Simulation summary

CdBeTe2 (Pmc21), at 600 K; r2SCAN+rVV10; median free path (heat carriers) 47 nm; median speed (heat carriers) 1.8 km/s; median lifetime (heat carriers) 26 ps
CuPtLa2Si4 (Amm2); r2SCAN meta-GGA; elastic constant (C44) 72.2 GPa; elastic constant (C55) 78.5 GPa; elastic constant (C66) 64.0 GPa
C15H10ClNO2 (P-1); r2SCAN+rVV10 shifted to the HSE06 gap; refractive index at long wavelengths 1.85; electronic permittivity 3.42; refractive index at 589 nm 1.94; birefringence at long wavelengths 0.395; birefringence at 589 nm 0.484; onset of direct absorption at 1 per μm 2.57 eV
Ba2GeAs2 (P21/c), holes; r2SCAN with spin–orbit coupling (remark: The undoped crystal's own electrons and holes change the coefficient by 10 μV/K or more up to 10¹⁸ per cm³ at 600 K and up to 10¹⁹ at 900 K, and the second set's often at heavier doping and lower temperature too. Those values, of which some even have their sign reversed, hang on the gap, and on giving electrons and holes the same relaxation time. r2SCAN usually makes a gap too narrow. HSE06 gives these bands a gap of 0.91 eV); Seebeck coefficient at 300 K (doping 1e+18 per cm³) 476 μV/K; Seebeck coefficient at 300 K (doping 1e+19 per cm³) 283 μV/K; Seebeck coefficient at 300 K (doping 1e+20 per cm³) 126 μV/K; Seebeck coefficient at 300 K (doping 1e+21 per cm³) 57 μV/K